Computed values

When Pmmn CuTe(001) on I-42d CaGeN2(100), fit 2 is calculated with r2SCAN+rVV10 (remark: this method failed a lab check: work of separation), the work of separation is 0.460 J/m². We ran r2SCAN+U on K2Fe(SO4)2·2H2O [P-1, No. 2] and found that its field gradient Vzz (K) is 1.10 ×10²¹ V/m², its field gradient's asymmetry (K) is 0.76, its quadrupole coupling size (K) is 1.60 MHz, its highest NQR line (K) is 0.876 MHz, its field gradient Vzz (Fe) is 18.8 ×10²¹ V/m² and its field gradient's asymmetry (Fe) is 0.13. When the (100) surface of MnAl2O4 spinel [Fd-3m] is calculated with HSE06, as a correction to r2SCAN+U+rVV10, the surface ionisation energy by HSE06 is 5.65 eV and the surface electron affinity by HSE06 at the most stable face is 1.04 eV. When ScYGe2O7 [C2, No. 5] is calculated with r2SCAN meta-GGA (remark: signs depend on the cell's orientation), the ions' part of the Pockels coefficient (r43) is -1.39 pm/V, the ions' part of the Pockels coefficient (r32) is -1.24 pm/V, the ions' part of the Pockels coefficient (r61) is 0.95 pm/V, the ions' part of the Pockels coefficient (r52) is 0.53 pm/V, the ions' part of the Pockels coefficient (r22) is -0.80 pm/V and the ions' part of the Pockels coefficient (r63) is 0.47 pm/V. When the 119Sn Mössbauer spectrum of Y3CuAl3Sn2 [P-62m] is calculated with r2SCAN meta-GGA, the isomer shift against CaSnO3 or SnO2 (Sn) is 1.81 mm/s, the quadrupole splitting (Sn) is 1.22 mm/s, the field gradient Vzz (Sn) is -14.7 ×10²¹ V/m² and the field gradient's asymmetry (Sn) is 0.00. When Al2MgTeS6 [C2/c, No. 15] is calculated with r2SCAN meta-GGA, the energy above hull is 74 meV/atom, the cohesive energy is 3.80 eV/atom, the density is 3.06 g/cm³ and the formation energy with spin-orbit coupling is -0.903 eV/atom. We ran r2SCAN+rVV10 on In4PbS7 [Pmn2_1, No. 31] and found that its mean Bader basin volume (Pb) is 32.2 Å³, its mean Bader basin volume (In) is 18.3 Å³ and its mean Bader basin volume (S) is 31.2 Å³. We ran r2SCAN+rVV10 on 1T'-tantalum ditelluride and found that its energy of formation is -0.43 eV per atom. When AmTlS2 [R-3m, No. 166] is calculated with r2SCAN+rVV10, the width of hyperbolic range is 0.11 eV and the mean interband ε2 from 800 to 2500 nm is 2.8. When BiSbAs2 [Pm] is calculated with r2SCAN meta-GGA, the density of states within about 0.4 eV of the Fermi level is 0.124 states/eV per atom. When ZnMgS2 [Cm, No. 8] (at 600 kelvin) is calculated with r2SCAN meta-GGA, the frequency below which heat is carried in 100 nm grains (50%) is 67 cm-1 and the frequency below which heat is carried in 100 nm grains (90%) is 147 cm-1. When NaRb7Si8 [Pa-3, No. 205] is calculated with r2SCAN+SOC, the valence spin splitting is 0.00 meV, the valence spin splitting coefficient α is 0.00 eV Å, the conduction spin splitting is 0.00 meV and the conduction spin splitting coefficient α is 0.00 eV Å. When Ba2Pd6CuSb [C2/m] is calculated with r2SCAN meta-GGA, the mean Bader basin volume (Ba) is 26.5 Å³, the mean Bader basin volume (Pd) is 22.0 Å³, the mean Bader basin volume (Cu) is 16.1 Å³ and the mean Bader basin volume (Sb) is 23.7 Å³. We ran r2SCAN meta-GGA on ZnNpF6 [Fm-3m] and found that its energy above hull is 45 meV/atom, its cohesive energy is 4.81 eV/atom, its density is 4.72 g/cm³ and its formation energy with spin-orbit coupling is -3.426 eV/atom. We ran r2SCAN meta-GGA on PtBaP2 [P2/m, No. 10] and found that its colour CIELAB (L*) is 69, its colour CIELAB (a*) is 5, its colour CIELAB (b*) is 2 and its colour CIELAB (C*) is 5. When wolframite-type magnesium tungsten oxide is calculated with HSE06 hybrid DFT, the isotropic shear modulus is 65.6 GPa, the isotropic Young's modulus is 171 GPa, the isotropic Poisson's ratio is 0.305, the elastic constant C11 is 231 GPa, the elastic constant C12 is 95.3 GPa and the elastic constant C13 is 101 GPa. We ran r2SCAN meta-GGA on Ni3MoCa2P4 [P-4m2, No. 115] and found that its plasma frequency is 2.87 eV, its rms Fermi velocity is 4.10 ×10⁵ m/s, its resistivity times mean free path is 26.9 ×10⁻¹⁶ Ω m², its lowest plasma frequency is 1.55 eV, its highest plasma frequency is 3.34 eV and its resistivity times mean free path along best axis is 20.7 ×10⁻¹⁶ Ω m². We ran r2SCAN meta-GGA on MnAgS2 [P6_3/mmc, No. 194] and found that its largest spin moment within a sphere is 3.77 μB, its mean spin splitting in the top 1 eV of filled states is 0.009 eV, its mean spin splitting in the bottom 1 eV of empty states is 0.005 eV, its largest spin polarisation of a current is 0.0 % and its best other order less best altermagnet is -3.3 meV per magnetic atom. When RhZrGe [Pnma, No. 62] is calculated with r2SCAN meta-GGA, the superconducting gap is 0.46 meV, the gap spread is 39 %, the London penetration depth is 82 nm, the coherence length is 90 nm, the Sommerfeld coefficient with phonon enhancement is 6.9 mJ/(K² mol of formula units) and the states of both spins at Fermi level is 0.60 per eV per atom. We ran r2SCAN+rVV10 with HSE06 band edges on F-43m CdS(110) on Amm2 BaTiO3(010) and found that its valence offset (film less substrate) is 1.35 eV and its conduction offset (film less substrate) is -0.06 eV. When Sc3Y2 [R-3m, No. 166] is calculated with r2SCAN meta-GGA, the permittivity at 633 nm (ε1) is -1.8 and the permittivity at 633 nm (ε2) is 14. When Li2V3O5 [C2/m] is calculated with r2SCAN+U, the largest atomic moment is 1.79 μB, the magnetisation is 0.00 T, the size of the spin polarisation at Fermi level is 0.00 % and the lead of parallel spins over the best other order is -140 meV per magnetic atom. When Bi2Mg2Ra [P-3m1, No. 164] is calculated with HSE06 hybrid DFT, the computed band gap is 0.85 eV. We ran optB88-vdW on CsCl-type ruthenium aluminide (applied [001]–[110] shear of +1.5%) and found that its lowest optical phonon at the zone centre (negative if imaginary) is 284.1 cm⁻¹. When InAu2Sb [P-6m2, No. 187] is calculated with r2SCAN meta-GGA, the field gradient Vzz (In) is 6.10 ×10²¹ V/m², the field gradient's asymmetry (In) is 0.00, the quadrupole coupling size (In) is 114 MHz, the highest NQR line (In) is 19.0 MHz, the field gradient Vzz (Sb) is -3.80 ×10²¹ V/m² and the field gradient's asymmetry (Sb) is 0.00. When Cu2LuMg [Amm2, No. 38] is calculated with HSE06 hybrid DFT (remark: without LO-TO splitting), the top optical phonon is 217 cm⁻¹. When C5H5BF3NO [P-1] is calculated with r2SCAN+rVV10, the elastic constant (C44) is 2.9 GPa, the elastic constant (C55) is 5.6 GPa, the elastic constant (C66) is 13.8 GPa, the elastic constant (C14) is 0.1 GPa, the elastic constant (C15) is -1.2 GPa and the elastic constant (C16) is -3.2 GPa. When Ag2BaSiTeSe3 [Cm, No. 8] is calculated with r2SCAN+rVV10, the field gradient Vzz (Si) is 0.85 ×10²¹ V/m², the field gradient's asymmetry (Si) is 0.74, the field gradient Vzz (Te) is 36.6 ×10²¹ V/m² and the field gradient's asymmetry (Te) is 0.74. When PdPt2Ge [Fmmm, No. 69] is calculated with r2SCAN meta-GGA, the mean Bader basin volume (Pt) is 17.1 Å³, the mean Bader basin volume (Pd) is 14.4 Å³ and the mean Bader basin volume (Ge) is 11.7 Å³. We ran r2SCAN+SOC on TlKCsCl3 [P2_1/m, No. 11] and found that its valence spin splitting is 0.00 meV, its valence spin splitting coefficient α is 0.00 eV Å, its conduction spin splitting is 0.00 meV and its conduction spin splitting coefficient α is 0.00 eV Å. We ran WC on GaAlNa2Te4 [I-42m, No. 121] (remark: without LO-TO splitting) and found that its top optical phonon is 312 cm⁻¹. We ran r2SCAN shifted to the HSE06 gap on PuCsH2F6 [C2/c, No. 15] and found that its refractive index at long wavelengths is 1.46, its electronic permittivity is 2.14, its refractive index at 589 nm is 1.47, its birefringence at long wavelengths is 0.045, its birefringence at 589 nm is 0.046 and its Abbe number is 80.